Calculated properties

Calculations on YLiCsBr5 (C2/c, monoclinic) with r2SCAN+rVV10 shifted to the HSE06 gap yield a refractive index at long wavelengths of 1.74, an electronic permittivity of 3.03, a refractive index at 589 nm of 1.77, a birefringence at long wavelengths of 0.022, a birefringence at 589 nm of 0.024 and a Abbe number of 31.
Calculations on Cu5Ag2Ni (Cm, monoclinic) with DFT (r2SCAN) yield a volume of 12.9 Å³ per atom.
With DFT (r2SCAN), we obtain for Al4Au3CuSr2 (P-4m2, tetragonal) a calculated band gap of 0.00 eV.
Calculations on Al11Hf5 (P4mm, tetragonal) with DFT (r2SCAN) yield a colour CIELAB (L*) of 80, a colour CIELAB (a*) of 2, a colour CIELAB (b*) of 0.00 and a colour CIELAB (C*) of 2.
With DFT (r2SCAN), we obtain for Mo4Mn2Al3C3 (C2/c) a field gradient Vzz (Mn) of 1.57 ×10²¹ V/m², a field gradient's asymmetry (Mn) of 0.14, a quadrupole coupling size (Mn) of 12.5 MHz and a highest NQR line (Mn) of 3.74 MHz.
With r2SCAN+rVV10, we obtain for P-6m2 NbN(10-10) on Pnna GeAsSe(001) (remark: this method failed a lab check: work of separation) a work of separation of 0.32 J/m².
With DFT-PBEsol, we obtain for CaPdPtGe2 (I-4m2) a bulk modulus of 101 GPa.
Calculations on AmSr2SbO6 (P21/c, monoclinic) with DFT (r2SCAN) yield a volume of 14.7 Å³ per atom.
With DFT (r2SCAN), we obtain for PaBN (Cmcm, orthorhombic) a net magnetic moment of 0.00 μB per atom.
Calculations on La3YFe4O12 (Pm) (at 600 K) with r2SCAN+U yield a cubic forces at classical thermal displacements percent of harmonic of 19, a four phonon percent of heat carrying phonons scattering of 12 and a tunnelling percent of conductivity of 31.
With OFR2, we obtain for a neutral Mg vacancy (VMg) in Ga5Mg (R32, rhombohedral) (supercell of 24 atoms) a density of states within about 0.4 eV of the Fermi level of 0.374 states/eV per atom.
Calculations on p-type transport in monoclinic zirconium oxide with r2SCAN + SOC yield a Seebeck coefficient at 300 K (doping 1e+18 per cm³) of 687 μV/K, a Seebeck coefficient at 300 K (doping 1e+19 per cm³) of 489 μV/K, a Seebeck coefficient at 300 K (doping 1e+20 per cm³) of 293 μV/K and a Seebeck coefficient at 300 K (doping 1e+21 per cm³) of 106 μV/K.
Calculations on the (210) surface of half-Heusler NbRuSb (F-43m) with DFT (r2SCAN) yield a surface energy of 2.16 J/m².
With r2SCANh, we obtain for OsCs2O2F4 (C2/m, monoclinic) a calculated band gap of 2.71 eV.
Calculations on Sn2GaCo3 (0001) (P6/mmm, hexagonal) (slab: large) with DFT (r2SCAN) yield an adsorption energy of COOH by r2SCAN of -1.06 eV, an adsorption energy of HCOO by r2SCAN of -1.38 eV and an adsorption energy of COOH less that of HCOO by r2SCAN of 0.32 eV.
Calculations on Ca2AgTaO6 (P21/m) with DFT (r2SCAN) yield an electron density of states mass of 1.9 m_e, an effective density of conduction states at 300 K of 6.5e+19 per cm³, a distance to the next conduction band of 1.02 eV, a hole mass of 1.6 m_e, a hole density of states mass of 3.9 m_e and an effective density of valence states at 300 K of 1.9e+20 per cm³.
Calculations on Sc2LaCs3S6 (Cm, monoclinic) with DFT (r2SCAN) yield a static dielectric constant of 14.2.
Calculations on Ga4ZnLa5 (P4/mmm, tetragonal) with DFT (r2SCAN) yield a mean Bader basin volume (La) of 24.9 Å³, a mean Bader basin volume (Zn) of 27.0 Å³ and a mean Bader basin volume (Ga) of 29.1 Å³.
Calculations on Zn3Pt12Cr (P4/mmm, tetragonal) (-1.5% equibiaxial strain in (001), other strain components zero) with PBEsol+DMFT yield a largest lasting moment of a d shell in the paramagnet of 3.189 μB and a largest instantaneous moment of a d shell of 3.523 μB.
Calculations on CaCdMnF6 (P42nm) with hybrid DFT (HSE06) yield a sizes of the largest moments within atomic spheres (Mn) of 4.28 μB.
With DFT (r2SCAN), we obtain for WV2Ti (Fm-3m, cubic) a mean Bader charge (Ti) of 1.07 e, a mean Bader charge (V) of 0.38 e and a mean Bader charge (W) of -1.83 e.
With r2SCAN+D3(BJ), we obtain for CuSbF6 (copper(I) hexafluoroantimonate) (R-3, rhombohedral) a density of states within about 0.2 eV of the Fermi level of 0.400 states/eV per atom, a largest spin moment on one atom of 0.096 μB and an energy relative to the P3m1 structure of -42.78 meV/atom.
With DFT (r2SCAN), we obtain for Zn4RhZr (F-43m, cubic) a wavelength (dip in reflectance) of 480 nm and a reflectance (dip in reflectance) of 51 %.
With a dielectric-dependent hybrid + SOC, we obtain for BaZrO3/Sr0.5Pb0.5Zr0.75Sn0.25O3 on Sr0.5Pb0.5Zr0.75Sn0.25O3(001) (remark: this method failed a lab check: barrier for electrons) an electron barrier from the first layer into the second of 0.178 eV.